Simulation summary

Task: estimate the r2SCAN meta-GGA result for beta-niobium monohydride (NbH).
Answer: lowest optical phonon at the zone centre (negative if imaginary) 153.3 cm⁻¹, mean linear thermal expansion coefficient at 300 K 5.019 10⁻⁶/K, mean Grüneisen parameter at 300 K 1.347, heat capacity at constant pressure at 300 K 26.06 J/(mol K) and entropy at 298.15 K 31.92 J/(mol K)

Q: What does r2SCAN meta-GGA give for iron-zirconium-cobalt-silicon glass (71 at.% Fe, 14 at.% Zr, 9 at.% Co and 6 at.% Si) (remark: a learned potential made the glass; some cells are partly ordered)?
A: The vibrational entropy at 300 K is 3.63 k_B per atom and the zero-point energy is 36.1 meV/atom.

Task: estimate the PBEsol+DMFT result for MoPt2 (I4/mmm).
Answer: electronic heat capacity coefficient γ 4.746 mJ/(mol K²)

Task: estimate the PBEsol+DMFT result for ZrGa2-type Al2Ti.
Answer: electronic heat capacity coefficient γ 3.153 mJ/(mol K²)

Task: estimate the r2SCAN meta-GGA result for Ba2CaWO6 (C2/m).
Answer: vibrational entropy (50 K) 28 J/(mol K), vibrational entropy (100 K) 84 J/(mol K), vibrational entropy (200 K) 182 J/(mol K), vibrational entropy (298 K) 257 J/(mol K), vibrational entropy (600 K) 413 J/(mol K) and vibrational entropy (1000 K) 535 J/(mol K)

Q: What does r2SCAN meta-GGA give for AlWRu2 (P4/mmm)?
A: The energy above hull is 45 meV/atom, the cohesive energy is 6.45 eV/atom, the states at Fermi level is 0.52 per eV per atom, the unenhanced Sommerfeld coefficient is 4.92 mJ/(mol K²), the density is 12.29 g/cm³ and the formation energy with spin-orbit coupling is -0.404 eV/atom.

Task: estimate the r2SCAN meta-GGA result for SnZnCaSr (F-43m).
Answer: energy above hull 119 meV/atom, cohesive energy 2.68 eV/atom, states at Fermi level 0.06 per eV per atom, unenhanced Sommerfeld coefficient 0.60 mJ/(mol K²), density 4.45 g/cm³ and formation energy with spin-orbit coupling -0.531 eV/atom

Task: estimate the r2SCAN meta-GGA result for La2NiPt3Al4 (P-4m2).
Answer: energy above hull 45 meV/atom, cohesive energy 5.44 eV/atom, states at Fermi level 0.74 per eV per atom, unenhanced Sommerfeld coefficient 17.4 mJ/(mol K²), density 8.94 g/cm³ and formation energy with spin-orbit coupling -1.041 eV/atom